Calculated properties

r2SCAN+rVV10 gives Rb₂MgPu₂S₆ [C2/m, no. 12] an unsigned quadrupole coupling constant (QCC) of Mg of 1.56 MHz and a highest ν_NQR(Mg) of 0.446 MHz. GGA-PBEsol predicts that Ti₂MnPd₉ [P4/mmm, no. 123] has a DOS within ~0.4 eV of E_F of 0.562 states/eV per atom, an electron spin polarization in an energy window around E_F of 13.74 % and a highest spin moment of any atom of 3.960 μ_B. r²SCAN predicts that Nb₂Co₃Ni₃ [Pmmm, no. 47] has an orbital-resolved DOS at E_F for Nb 4d (eV⁻¹ per Nb atom) of 0.17, an orbital-resolved DOS at E_F for Co 3d (eV⁻¹ per Co atom) of 0.80 and an orbital-resolved DOS at E_F for Ni 3d (eV⁻¹ per Ni atom) of 0.47. r²SCAN predicts that the 121Sb Mössbauer spectrum of Fr₃AmSb₂O₆ [P-3m1, no. 164] has an isomeric shift of Sb referred to InSb of 0.41 mm/s, a Sb quadrupole coupling constant of 12.22 mm/s, an electric field gradient V_zz at Sb of -27.9 ×10²¹ V/m² and a η of the EFG at Sb of 0.00. r2SCAN+rVV10 predicts that Mg₂CdBr₆ [P-31m, no. 162] has an ab-plane hole mass of 2.2 m_0 and a hole effective mass along [001] of 1.5 m_0. r²SCAN predicts that RbAgTcF₆ [P-31c, no. 163] has an electron band mass of 15.00 m_0. r2SCAN+U gives WO₂F [Pc, no. 7] a formation energy from the elements of -2.34 eV/atom. r2SCAN+SOC predicts that holes in ZnCrO4 [Cmcm] has a maximum PF/τ at room temperature with a Seebeck coefficient of at least 100 μV/K in magnitude of 5.7 ×10¹⁰ W/(m K² s). r²SCAN predicts that LaRhCN [P4/nmm, no. 129] has a per-atom electron population of the occupied La(5d) states of 1.8, an occupied La 5d band centre relative to E_F of -3.62 eV, a per-atom electron population of the occupied La(4f) states of 0.2, an occupied La 4f band centre relative to E_F of -2.77 eV, a per-atom electron population of the occupied Rh(4d) states of 8.1 and an occupied Rh 4d band centre relative to E_F of -3.31 eV. SOGGA gives the (001) face of BiAlO₃ [Pcca, no. 54] (14.7 Å thick) (remark: doubtful: it includes the strain energy of another functional's geometry) a γ_surf of 1.58 J/m². r2SCAN+rVV10 gives TaSeS [P-3m1, no. 164] a first-neighbor distance r(Ta–S) of 2.47 Å and a first-neighbor distance r(Ta–Se) of 2.60 Å. HSE gives BeMg₂Te₂Se [Cm, no. 8] a calculated minimum direct band gap of 2.436 eV. r2SCAN+rVV10 predicts that Ba₃PbCl₈ [I4/mmm, no. 139] has an avg. Bader charge (Ba) of 1.62 e, an avg. Bader charge (Pb) of 1.40 e and an avg. Bader charge (Cl) of -0.78 e. r²SCAN gives Ho2Be2SiO7 [P-421m] a c_v at 298 K of 0.398 kJ/(kg K). r2SCAN+rVV10 and r2SCAN predicts that C₅H₈LiNO₄ [P1, no. 1] (remark: signs depend on the cell's orientation) has an e11 component of the piezoelectric stress tensor of -0.03 C/m², an e12 component of the piezoelectric stress tensor of 0.07 C/m², an e13 component of the piezoelectric stress tensor of 0.05 C/m², an e14 component of the piezoelectric stress tensor of 0.01 C/m², an e15 component of the piezoelectric stress tensor of 0.05 C/m² and an e16 component of the piezoelectric stress tensor of -0.07 C/m². r²SCAN predicts that HfAuCu4 [F-43m] (at 4 GPa) has a DOS within ~0.2 eV of E_F of 0.492 states/eV per atom. r2SCAN+rVV10 gives PuOI [P4/nmm] an average Bader volume of Pu of 19.6 Å³, an average Bader volume of O of 12.1 Å³ and an average Bader volume of I of 42.7 Å³. HSE06+SOC gives electrons in CH₃CsN₂O [P2₁2₁2₁, no. 19] a max. power factor/τ (T = 600 K) of 10 ×10¹⁰ W/(m K² s) and a max. power factor/τ (T = 900 K) of 18 ×10¹⁰ W/(m K² s). HSE06+SOC gives AlSiTe3 [P-31m] a ratio of a-axis electrical conductivity to relaxation time at 900 K without doping of 0.0015 ×10¹⁸ per Ω m s and an undoped electrical conductivity over relaxation time along the c axis at 900 K of 0.00072 ×10¹⁸ per Ω m s. r²SCAN predicts that LaCu₂As₂O₄Se₂ [C2/m, no. 12] has an orbital-resolved DOS at E_F for La 5d (eV⁻¹ per La atom) of 0.004, an orbital-resolved DOS at E_F for La 4f (eV⁻¹ per La atom) of 0.002, an orbital-resolved DOS at E_F for Cu 3d (eV⁻¹ per Cu atom) of 0.50, an orbital-resolved DOS at E_F for As 4s (eV⁻¹ per As atom) of 0.011, an orbital-resolved DOS at E_F for As 4p (eV⁻¹ per As atom) of 0.026 and an orbital-resolved DOS at E_F for O 2p (eV⁻¹ per O atom) of 0.015. r2SCAN with HSE06 band edges predicts that N_In in InAlN₂ [I-42d, no. 122] has an unpaired electron count at charge +1 of 1, an unpaired electron count at charge 0 of 0.00 and an unpaired electron count at charge -1 of 1. r²SCAN gives VCo₂Pt₃ [Cmmm, no. 65] a V/N of 13.7 A^3/atom. r²SCAN predicts that SrMg₂AuSi [I4mm, no. 107] has a bulk modulus B of 59 GPa. r²SCAN gives Ca₃F₇ [C2/m, no. 12] a bulk modulus B of 64 GPa.